Task: estimate the r2SCAN+rVV10 result for ordered Na0.5Li0.5AlTe2 [I-4].
Answer: isochoric heat capacity (50 K) 38.0 J/(mol K), isochoric heat capacity (100 K) 62.8 J/(mol K), isochoric heat capacity (200 K) 85.6 J/(mol K), isochoric heat capacity (298 K) 92.8 J/(mol K), isochoric heat capacity (600 K) 98.0 J/(mol K) and isochoric heat capacity (1000 K) 99.2 J/(mol K)